First-principles data

Q: What does r²SCAN give for Ca2GaGe3 in Cm?
A: The occupation n_4p per Ge atom is 3.1 and the band center ε_4p − EF of occupied Ge states is -3.19 eV.

Q: What does r²SCAN give for La2ScTiS6 in P21/c?
A: The occupation n_5d per La atom is 1.7, the occupation n_4f per La atom is 0.2, the centroid of the occupied La 4f PDOS (E_VBM = 0) is -2.57 eV, the occupation n_3d per Sc atom is 1.6, the occupation n_3d per Ti atom is 2.6 and the centroid of the occupied Ti 3d PDOS (E_VBM = 0) is -2.73 eV.

Q: What does r²SCAN give for Au2Cs2Na in C2/c?
A: The occupation n_5p per Cs atom is 6.0, the band center ε_5p − EF of occupied Cs states is -10.56 eV, the occupation n_5d per Au atom is 9.9 and the band center ε_5d − EF of occupied Au states is -4.07 eV.

Task: estimate the r2SCAN+rVV10 result for PtH14C10O4 in P-1.
Answer: occupation n_5d per Pt atom 8.3, centroid of the occupied Pt 5d PDOS (E_VBM = 0) -1.83 eV, occupation n_1s per H atom 0.6, centroid of the occupied H 1s PDOS (E_VBM = 0) -5.67 eV, occupation n_2p per C atom 2.7 and centroid of the occupied C 2p PDOS (E_VBM = 0) -5.54 eV

Q: What does r2SCAN+rVV10 give for PuRb3Te6Y2 in C2/m?
A: The occupation n_4p per Rb atom is 6.0, the centroid of the occupied Rb 4p PDOS (E_VBM = 0) is -11.34 eV, the occupation n_4d per Y atom is 1.8, the occupation n_6d per Pu atom is 2.1, the occupation n_5f per Pu atom is 5.3 and the centroid of the occupied Pu 5f PDOS (E_VBM = 0) is -0.63 eV.

Task: estimate the r2SCAN+rVV10 result for ordered Ta0.5Nb0.5S2 in Pm.
Answer: occupation n_5d per Ta atom 3.8, occupation n_4d per Nb atom 4.0, occupation n_3p per S atom 4.4 and centroid of the occupied S 3p PDOS (E_VBM = 0) -3.06 eV

Q: What does r²SCAN give for AlLa2Mg3Pd2 in Cm?
A: The occupation n_3p per Al atom is 2.5 and the band center ε_3p − EF of occupied Al states is -2.16 eV.

Task: estimate the r²SCAN result for alpha-AgS2Sb in C2/c.
Answer: occupation n_4d per Ag atom 9.8, centroid of the occupied Ag 4d PDOS (E_VBM = 0) -3.08 eV, occupation n_5s per Sb atom 1.8, centroid of the occupied Sb 5s PDOS (E_VBM = 0) -8.39 eV, occupation n_5p per Sb atom 2.4 and occupation n_3p per S atom 4.7